Computed values

formula	space group	theory	result
Ag$_{3}$O$_{12}$Ti$_{4}$Y	Im-3, #204	DFT-r2SCAN	mean spins with what they induce (Ag) 0.66 μB
VNiIr2	P4/mmm	DFT-r2SCAN	mean spins with what they induce (V) 0.34 μB
B$_{2}$Ca$_{2}$FeO$_{6}$	C2/m, #12	r2SCAN+U	mean spins with what they induce (Fe) 4 μB